First-principles data

At the r²SCAN+rVV10 level, Ba2InVO6 (P4/mmm) shows a conventional cell volume (Z = 1) of 134.8 Å³ and a volume per atom of 13.48 Å³.
According to HISS, tetragonal Br2 Ca1 Cl1 Pb2 Sb1 (P4/mmm, No. 123) has a conventional cell volume (7 atoms) of 238.4 Å³.
At the PET-OMat-S (machine-learned potential) level, orthorhombic N3 Nb1 Ta2 (Pmc21, No. 26) shows a conventional cell volume (12 atoms) of 139.7 Å³.
At the r²SCAN+rVV10 level, hexagonal H1 Se1 Y1 (P-6m2, No. 187) shows a conventional cell volume (Z = 1) of 49.47 Å³.
According to DFT-LDA, orthorhombic Ga2 Ge1 Na2 S6 (Fdd2, No. 43) has a conventional cell volume (88 atoms) of 1951 Å³.
At the r²SCAN level, orthorhombic F6 Hg2 Tl1 W1 (Immm, No. 71) shows a conventional cell volume (20 atoms) of 434.8 Å³.
At the GGA-PBEsol level, tetragonal Li2 Pb1 Ra1 Se4 (I-42m, No. 121) shows a conventional cell volume of 445.4 Å³, a number of formula units Z of 2 and a volume per atom of 27.84 Å³.
According to HISS, monoclinic Cd4 Hg2 S3 Se3 (Cm, No. 8) has a conventional cell volume (24 atoms) of 644.1 Å³.